First-principles data

When ScZrIr2 (#65) is calculated with mBEEF, the DOS within ~0.2 eV of E_F is 0.510 states/eV per atom and the average v_F is 5.205 10⁵ m/s.

When SrAg3In4 (#123) is calculated with r2SCAN, the mean Bader basin volume V_Bader of Sr is 21.4 Å^3, the mean Bader basin volume V_Bader of Ag is 25.6 Å^3 and the mean Bader basin volume V_Bader of In is 25.2 Å^3.

When a (151) slab of Nd2Pt8Si (#38) is calculated with r2SCAN, the surface energy per unit area is 1.59 J/m².

We ran r2SCAN on SrRh2Sb2 (#129) and found that its Sr 4d partial density of states at the Fermi level per eV per Sr atom is 0.37, its Rh 4d partial density of states at the Fermi level per eV per Rh atom is 0.59, its Sb 5s partial density of states at the Fermi level per eV per Sb atom is 0.045 and its Sb 5p partial density of states at the Fermi level per eV per Sb atom is 0.36.

When a self-trapped hole in PtS2 (R-3m) is calculated with r2SCAN+rVV10 (remark: no self-trapped carrier was found), the polaron self-trapping energy is 0.00 eV.

When RuCoNi2Si8 (R-3m) (at 6 GPa) is calculated with BEEF-vdW, the cell volume per atom is 13.2 Å^3/atom.

We ran r2SCAN+rVV10 on monolayer GeS on Mo(110) (remark: the sheet didn't stay whole) and found that its rigid work of separation is 4.97 J/m², its interlayer distance is 2.05 angstrom, its WF of the contact is 4.70 eV and its VL shift on addition of the two-dimensional layer is -0.263 eV.

We ran r2SCAN on Mn5GaSe8 (#216) and found that its gallium electric field gradient (V_zz) is 0.00 ×10²¹ V/m².